Calculated properties

With r2SCAN, harmonic, we obtain for Nb1 Ni1 Si2 (P4/nmm) a vibrational entropy S_vib at 298 K (r2SCAN) of 88.0 J/(mol K), a r2SCAN wavenumber of the highest optical mode at Γ excluding the non-analytical term of 394 cm⁻¹, a max. imag. phonon freq. (r2SCAN, listed as negative, 0 if none) of 0 cm⁻¹, a lowest Γ-point optical phonon frequency (r2SCAN, negative if imaginary) of 154 cm⁻¹, an average phonon frequency ⟨ω⟩ calculated with r2SCAN of 269 cm⁻¹ and a zero-point energy (r2SCAN) of 50.0 meV per atom.
Calculations on Ac1 Al1 O3 (Pm-3m) with r2SCAN, harmonic yield a vibrational entropy S_vib at 298 K (r2SCAN) of 94.0 J/(mol K), a r2SCAN wavenumber of the highest optical mode at Γ excluding the non-analytical term of 591 cm⁻¹, a max. imag. phonon freq. (r2SCAN, listed as negative, 0 if none) of 0 cm⁻¹, a lowest Γ-point optical phonon wavenumber from r2SCAN (negative values denote imaginary modes) of 179.3 cm⁻¹, an average phonon frequency ⟨ω⟩ calculated with r2SCAN of 359 cm⁻¹ and a zero-point energy (r2SCAN) of 66.7 meV per atom.
Calculations on I1 La5 Se4 (R-3m) with r2SCAN, harmonic yield a vibrational entropy S_vib at 298 K (r2SCAN) of 430 J/(mol K), a r2SCAN wavenumber of the highest optical mode at Γ excluding the non-analytical term of 184 cm⁻¹, a max. imag. phonon freq. (r2SCAN, listed as negative, 0 if none) of 0 cm⁻¹, a lowest Γ-point optical phonon frequency (r2SCAN, negative if imaginary) of 45 cm⁻¹, an average phonon frequency ⟨ω⟩ calculated with r2SCAN of 114 cm⁻¹ and a zero-point energy (r2SCAN) of 21.2 meV per atom.
With r2SCAN, harmonic, we obtain for Ba1 S8 (P2/c) a vibrational entropy S_vib at 298 K (r2SCAN) of 309.6 J/(mol K), a r2SCAN wavenumber of the highest optical mode at Γ excluding the non-analytical term of 470 cm⁻¹, a max. imag. phonon freq. (r2SCAN, listed as negative, 0 if none) of 0 cm⁻¹, a lowest Γ-point optical phonon frequency (r2SCAN, negative if imaginary) of 33 cm⁻¹, an average phonon frequency ⟨ω⟩ calculated with r2SCAN of 209 cm⁻¹ and a zero-point energy (r2SCAN) of 38.8 meV per atom.
With harmonic phonons (r2SCAN, with PBEsol+U's Born charges), we obtain for H1 Mn3 O6 (Cm) a vibrational entropy S_vib at 298 K (r2SCAN) of 133 J/(mol K), a C_V(298 K) from r2SCAN harmonic phonons of 166 J/(mol K), a r2SCAN wavenumber of the highest optical mode at Γ excluding the non-analytical term of 3537 cm⁻¹, a max. imag. phonon freq. (r2SCAN, listed as negative, 0 if none) of 0 cm⁻¹, a lowest Γ-point optical phonon frequency (r2SCAN, negative if imaginary) of 128 cm⁻¹ and an average phonon frequency ⟨ω⟩ calculated with r2SCAN of 543 cm⁻¹.
Calculations on B4 Nb3 (Immm) with r2SCAN, harmonic yield a vibrational entropy S_vib at 298 K (r2SCAN) of 99.4 J/(mol K), a r2SCAN wavenumber of the highest optical mode at Γ excluding the non-analytical term of 746 cm⁻¹, a max. imag. phonon freq. (r2SCAN, listed as negative, 0 if none) of 0 cm⁻¹, a lowest Γ-point optical phonon frequency (r2SCAN, negative if imaginary) of 197 cm⁻¹, an average phonon frequency ⟨ω⟩ calculated with r2SCAN of 432 cm⁻¹ and a zero-point energy (r2SCAN) of 80.4 meV per atom.
With r2SCAN, harmonic, we obtain for Sr2Au2Sn (Immm) a vibrational entropy S_vib at 298 K (r2SCAN) of 247.5 J/(mol K), a r2SCAN wavenumber of the highest optical mode at Γ excluding the non-analytical term of 136 cm⁻¹, a max. imag. phonon freq. (r2SCAN, listed as negative, 0 if none) of 0 cm⁻¹, a lowest Γ-point optical phonon frequency (r2SCAN, negative if imaginary) of 54 cm⁻¹, an average phonon frequency ⟨ω⟩ calculated with r2SCAN of 84 cm⁻¹ and a zero-point energy (r2SCAN) of 15.6 meV per atom.
With harmonic phonons (r2SCAN, with PBEsol+U's Born charges), we obtain for Fe1 Li4 O12 Sb1 Te2 (P1) a vibrational entropy S_vib at 298 K (r2SCAN) of 324 J/(mol K), a C_V(298 K) from r2SCAN harmonic phonons of 364 J/(mol K), a r2SCAN wavenumber of the highest optical mode at Γ excluding the non-analytical term of 783 cm⁻¹, a max. imag. phonon freq. (r2SCAN, listed as negative, 0 if none) of 0 cm⁻¹, a lowest Γ-point optical phonon frequency (r2SCAN, negative if imaginary) of 65 cm⁻¹ and an average phonon frequency ⟨ω⟩ calculated with r2SCAN of 397 cm⁻¹.
With r2SCAN, harmonic, we obtain for La1 Rh3 Sb2 (C2/m) a vibrational entropy S_vib at 298 K (r2SCAN) of 227.4 J/(mol K), a r2SCAN wavenumber of the highest optical mode at Γ excluding the non-analytical term of 251 cm⁻¹, a max. imag. phonon freq. (r2SCAN, listed as negative, 0 if none) of 0 cm⁻¹, a lowest Γ-point optical phonon frequency (r2SCAN, negative if imaginary) of 48 cm⁻¹, an average phonon frequency ⟨ω⟩ calculated with r2SCAN of 138 cm⁻¹ and a zero-point energy (r2SCAN) of 25.7 meV per atom.
Calculations on As4 Fe3 Ni1 (Pm) with r2SCAN, harmonic yield a vibrational entropy S_vib at 298 K (r2SCAN) of 236.0 J/(mol K), a r2SCAN wavenumber of the highest optical mode at Γ excluding the non-analytical term of 303 cm⁻¹, a max. imag. phonon freq. (r2SCAN, listed as negative, 0 if none) of 0 cm⁻¹, a lowest Γ-point optical phonon frequency (r2SCAN, negative if imaginary) of 118 cm⁻¹, an average phonon frequency ⟨ω⟩ calculated with r2SCAN of 189 cm⁻¹ and a zero-point energy (r2SCAN) of 35.2 meV per atom.
With r2SCAN, harmonic, we obtain for Al2 B2 Co3 (Cmmm) a vibrational entropy S_vib at 298 K (r2SCAN) of 132.3 J/(mol K), a r2SCAN wavenumber of the highest optical mode at Γ excluding the non-analytical term of 864 cm⁻¹, a max. imag. phonon freq. (r2SCAN, listed as negative, 0 if none) of 0 cm⁻¹, a lowest Γ-point optical phonon frequency (r2SCAN, negative if imaginary) of 129 cm⁻¹, an average phonon frequency ⟨ω⟩ calculated with r2SCAN of 347 cm⁻¹ and a zero-point energy (r2SCAN) of 64.5 meV per atom.
With r2SCAN, harmonic, we obtain for Al1 Ni4 Si3 (R3) a vibrational entropy S_vib at 298 K (r2SCAN) of 191.2 J/(mol K), a r2SCAN wavenumber of the highest optical mode at Γ excluding the non-analytical term of 408 cm⁻¹, a max. imag. phonon freq. (r2SCAN, listed as negative, 0 if none) of 0 cm⁻¹, a lowest Γ-point optical phonon frequency (r2SCAN, negative if imaginary) of 147 cm⁻¹, an average phonon frequency ⟨ω⟩ calculated with r2SCAN of 250 cm⁻¹ and a zero-point energy (r2SCAN) of 46.5 meV per atom.